First-principles data

When GdPd₂Ga₂Si (space group Cmmm, orthorhombic) is calculated with HSE06 (remark: another spin order may be lower), the magnetic moment per formula unit is 7.07 μB.
We ran PBEsol on Fe₃CoMnNi (space group P4mm, tetragonal) (remark: doubtful; another spin order may be lower) and found that its magnetic moment per formula unit is 6.05 μB.
When LiPbI₃ (space group P3m1, trigonal) is calculated with r2SCAN+rVV10, the magnetic moment per formula unit is 0.00 μB.
When O3-type NaCrS₂ is calculated with PW91, the magnetic moment per formula unit is 3.0 μB.